crystal	symmetry	method	remark	result
Li2CeMgSe4	P2/m	DFT-r2SCAN	-	energy above the convex hull 37 meV atom⁻¹; E_coh per atom 3.96 eV per atom; density ρ 4.59 g/cm^3
ThICl3	C2/m	r2SCAN+rVV10	-	energy above the convex hull 41 meV atom⁻¹; E_coh per atom 4.60 eV per atom; density ρ 5.06 g/cm^3; energy of formation including the spin-orbit interaction -2.247 eV per atom
PbCd4O5	I4/m	DFT-r2SCAN	-	energy above the convex hull 76 meV atom⁻¹; E_coh per atom 3.31 eV per atom; density ρ 8.78 g/cm^3; energy of formation including the spin-orbit interaction -1.146 eV per atom
Ba2MgGa2As4	C2/m	r2SCAN+rVV10	-	energy above the convex hull 64 meV atom⁻¹; E_coh per atom 3.63 eV per atom; density ρ 5.36 g/cm^3
NaNiP3O9	R3	r2SCAN+U	-	energy above the convex hull 20 meV atom⁻¹; density ρ 2.74 g/cm^3
Fe(OH)Cl	P21/c	r2SCAN+U+rVV10	-	energy above the convex hull 0.0 meV atom⁻¹; density ρ 3.26 g/cm^3
AgPb(SeO3)2	C2/c	DFT-r2SCAN	-	energy above the convex hull 58 meV atom⁻¹; E_coh per atom 3.59 eV per atom; density ρ 5.77 g/cm^3; energy of formation including the spin-orbit interaction -0.778 eV per atom
LiPmSe2	R-3m	DFT-r2SCAN	4f levels left out	energy above the convex hull 0.0 meV atom⁻¹; density ρ 5.23 g/cm^3
InAl2As3	Cc	r2SCAN+rVV10	-	energy above the convex hull 3 meV atom⁻¹; E_coh per atom 3.74 eV per atom; density ρ 4.48 g/cm^3
Cs2SrGeCl6	Fm-3m	r2SCAN+rVV10	-	energy above the convex hull 46 meV atom⁻¹; E_coh per atom 3.65 eV per atom; density ρ 3.29 g/cm^3
CaEuH2Cl2	P4mm	DFT-r2SCAN	-	energy above the convex hull 5 meV atom⁻¹; E_coh per atom 3.68 eV per atom; density ρ 4.16 g/cm^3
C10H14N2O3	P-1	r2SCAN+rVV10	-	energy above the convex hull 255 meV atom⁻¹; E_coh per atom 4.61 eV per atom; density ρ 1.44 g/cm^3